Simulation summary

Formula  Space group  Case  Theory  Remark  Result
Al4 Ba1 S7  Pmn2$_{1}$, No. 31  holes  r2SCAN+SOC  -  S at carrier concentration 1e+18 cm⁻³ and T = 300 K 618 μV/K; S at carrier concentration 1e+19 cm⁻³ and T = 300 K 419 μV/K; S at carrier concentration 1e+20 cm⁻³ and T = 300 K 222 μV/K; S at carrier concentration 1e+21 cm⁻³ and T = 300 K 48 μV/K
Ta2NbO7F  Cmmm  holes  r2SCAN+SOC  -  S at carrier concentration 1e+18 cm⁻³ and T = 300 K 682 μV/K; S at carrier concentration 1e+19 cm⁻³ and T = 300 K 484 μV/K; S at carrier concentration 1e+20 cm⁻³ and T = 300 K 291 μV/K; S at carrier concentration 1e+21 cm⁻³ and T = 300 K 112 μV/K
As4 Mg2 Si1 Sn1  I$\bar{4}$, No. 82  holes  r2SCAN+SOC  -  S at carrier concentration 1e+18 cm⁻³ and T = 300 K 502 μV/K; S at carrier concentration 1e+19 cm⁻³ and T = 300 K 314 μV/K; S at carrier concentration 1e+20 cm⁻³ and T = 300 K 161 μV/K; S at carrier concentration 1e+21 cm⁻³ and T = 300 K 59 μV/K
S2 Sn1 Sr2 Te2  P2$_{1}$/m, No. 11  electrons  r2SCAN+SOC  The undoped crystal's own electrons and holes change the coefficient by 10 μV/K or more up to 10¹⁸ per cm³ at 600 K and up to 10¹⁹ at 900 K, and the second set's often at heavier doping and lower temperature too. Those values hang on the gap, and on giving electrons and holes the same relaxation time. r2SCAN usually makes a gap too narrow. HSE06 gives these bands a gap of 0.87 eV  S at carrier concentration 1e+18 cm⁻³ and T = 300 K -426 μV/K; S at carrier concentration 1e+19 cm⁻³ and T = 300 K -234 μV/K; S at carrier concentration 1e+20 cm⁻³ and T = 300 K -82 μV/K; S at carrier concentration 1e+21 cm⁻³ and T = 300 K -28 μV/K
B3 Ca5 F1 O9  Cm, No. 8  electrons  HSE06+SOC  -  S at carrier concentration 1e+18 cm⁻³ and T = 300 K -422 μV/K; S at carrier concentration 1e+19 cm⁻³ and T = 300 K -230 μV/K; S at carrier concentration 1e+20 cm⁻³ and T = 300 K -78 μV/K
YCo3O6  C2/m  holes  r2SCAN+U+SOC  -  S at carrier concentration 1e+18 cm⁻³ and T = 300 K 757 μV/K; S at carrier concentration 1e+19 cm⁻³ and T = 300 K 558 μV/K; S at carrier concentration 1e+20 cm⁻³ and T = 300 K 360 μV/K; S at carrier concentration 1e+21 cm⁻³ and T = 300 K 164 μV/K
tetragonal TlInTe$_{2}$  I4/mcm, No. 140  holes  HSE06+SOC  -  S at carrier concentration 1e+18 cm⁻³ and T = 300 K 398 μV/K; S at carrier concentration 1e+19 cm⁻³ and T = 300 K 207 μV/K; S at carrier concentration 1e+20 cm⁻³ and T = 300 K 63 μV/K
TiSnO4  I-4m2  holes  r2SCAN+SOC  -  S at carrier concentration 1e+18 cm⁻³ and T = 300 K 751 μV/K; S at carrier concentration 1e+19 cm⁻³ and T = 300 K 553 μV/K; S at carrier concentration 1e+20 cm⁻³ and T = 300 K 355 μV/K; S at carrier concentration 1e+21 cm⁻³ and T = 300 K 163 μV/K
O5 Sr2 W1  C2/c, No. 15  holes  HSE06+SOC  -  S at carrier concentration 1e+18 cm⁻³ and T = 300 K 612 μV/K; S at carrier concentration 1e+19 cm⁻³ and T = 300 K 414 μV/K; S at carrier concentration 1e+20 cm⁻³ and T = 300 K 221 μV/K; S at carrier concentration 1e+21 cm⁻³ and T = 300 K 69 μV/K
Bi2 S1 Se2  R$\bar{3}$m, No. 166  electrons  r2SCAN+SOC  The undoped crystal's own electrons and holes change the coefficient by 10 μV/K or more up to 10¹⁸ per cm³ at 300 K, up to 10¹⁹ at 600 K and up to 10¹⁹ at 900 K, and the second set's often at heavier doping and lower temperature too. Those values hang on the gap, and on giving electrons and holes the same relaxation time. r2SCAN usually makes a gap too narrow. HSE06 gives these bands a gap of 0.13 eV  S at carrier concentration 1e+18 cm⁻³ and T = 300 K -150 μV/K; S at carrier concentration 1e+19 cm⁻³ and T = 300 K -96 μV/K; S at carrier concentration 1e+20 cm⁻³ and T = 300 K -45 μV/K
B1 Ca3 O3 P1  P6$_{3}$/mmc, No. 194  electrons  r2SCAN+SOC  -  S at carrier concentration 1e+18 cm⁻³ and T = 300 K -612 μV/K; S at carrier concentration 1e+19 cm⁻³ and T = 300 K -415 μV/K; S at carrier concentration 1e+20 cm⁻³ and T = 300 K -225 μV/K; S at carrier concentration 1e+21 cm⁻³ and T = 300 K -83 μV/K
Ge1 O5 Sr3  P4/ncc, No. 130  holes  r2SCAN+SOC  -  S at carrier concentration 1e+18 cm⁻³ and T = 300 K 809 μV/K; S at carrier concentration 1e+19 cm⁻³ and T = 300 K 611 μV/K; S at carrier concentration 1e+20 cm⁻³ and T = 300 K 412 μV/K; S at carrier concentration 1e+21 cm⁻³ and T = 300 K 213 μV/K
Ag1 Bi1 O2  P2$_{1}$/m, No. 11  electrons  HSE06+SOC  -  S at carrier concentration 1e+18 cm⁻³ and T = 300 K -403 μV/K; S at carrier concentration 1e+19 cm⁻³ and T = 300 K -212 μV/K; S at carrier concentration 1e+20 cm⁻³ and T = 300 K -68 μV/K
monoclinic RbTaO$_{3}$  -  holes  r2SCAN+SOC  The holes are so heavy that they may hop rather than move in bands, which the calculation assumes  S at carrier concentration 1e+18 cm⁻³ and T = 300 K 737 μV/K; S at carrier concentration 1e+19 cm⁻³ and T = 300 K 539 μV/K; S at carrier concentration 1e+20 cm⁻³ and T = 300 K 340 μV/K; S at carrier concentration 1e+21 cm⁻³ and T = 300 K 136 μV/K
Zn4InGaO7  P63/mmc  electrons  r2SCAN+SOC  -  S at carrier concentration 1e+18 cm⁻³ and T = 300 K -324 μV/K; S at carrier concentration 1e+19 cm⁻³ and T = 300 K -123 μV/K
Mo1 N1 Ta1  P4/nmm, No. 129  electrons  HSE06+SOC  -  S at carrier concentration 1e+18 cm⁻³ and T = 300 K 2 μV/K; S at carrier concentration 1e+19 cm⁻³ and T = 300 K 2 μV/K; S at carrier concentration 1e+20 cm⁻³ and T = 300 K 2 μV/K; S at carrier concentration 1e+21 cm⁻³ and T = 300 K 5 μV/K
C1 N2 O1 Sn2  Pccn, No. 56  electrons  HSE06+SOC  -  S at carrier concentration 1e+18 cm⁻³ and T = 300 K -461 μV/K; S at carrier concentration 1e+19 cm⁻³ and T = 300 K -267 μV/K; S at carrier concentration 1e+20 cm⁻³ and T = 300 K -107 μV/K; S at carrier concentration 1e+21 cm⁻³ and T = 300 K -38 μV/K
I1 O3 Tl1  R3m, No. 160  electrons  r2SCAN+SOC  -  S at carrier concentration 1e+18 cm⁻³ and T = 300 K -417 μV/K; S at carrier concentration 1e+19 cm⁻³ and T = 300 K -223 μV/K; S at carrier concentration 1e+20 cm⁻³ and T = 300 K -72 μV/K
β-NbON  -  electrons  HSE06+SOC  -  S at carrier concentration 1e+18 cm⁻³ and T = 300 K -531 μV/K; S at carrier concentration 1e+19 cm⁻³ and T = 300 K -336 μV/K; S at carrier concentration 1e+20 cm⁻³ and T = 300 K -169 μV/K; S at carrier concentration 1e+21 cm⁻³ and T = 300 K -93 μV/K
O5 Se2  P2$_{1}$/c, No. 14  holes  HSE06+SOC  -  S at carrier concentration 1e+18 cm⁻³ and T = 300 K 610 μV/K; S at carrier concentration 1e+19 cm⁻³ and T = 300 K 412 μV/K; S at carrier concentration 1e+20 cm⁻³ and T = 300 K 220 μV/K; S at carrier concentration 1e+21 cm⁻³ and T = 300 K 72 μV/K
defect chalcopyrite HgAl2Se4  I-4  holes  HSE06+SOC  -  S at carrier concentration 1e+18 cm⁻³ and T = 300 K 574 μV/K; S at carrier concentration 1e+19 cm⁻³ and T = 300 K 384 μV/K; S at carrier concentration 1e+20 cm⁻³ and T = 300 K 228 μV/K; S at carrier concentration 1e+21 cm⁻³ and T = 300 K 107 μV/K
RbC8  Fddd  holes  r2SCAN+SOC  The undoped crystal's own electrons and holes change the coefficient by 10 μV/K or more up to 10²¹ per cm³ at 300 K, up to 10²¹ at 600 K and up to 10²¹ at 900 K, and the second set's often at heavier doping and lower temperature too. Those values, of which some even have their sign reversed, hang on the overlap, and on giving electrons and holes the same relaxation time. r2SCAN can close a real gap. HSE06 gives these bands no gap  S at carrier concentration 1e+21 cm⁻³ and T = 300 K -7 μV/K
Tl2ZrS3  P21/m  electrons  HSE06+SOC  -  S at carrier concentration 1e+18 cm⁻³ and T = 300 K -511 μV/K; S at carrier concentration 1e+19 cm⁻³ and T = 300 K -317 μV/K; S at carrier concentration 1e+20 cm⁻³ and T = 300 K -156 μV/K; S at carrier concentration 1e+21 cm⁻³ and T = 300 K -57 μV/K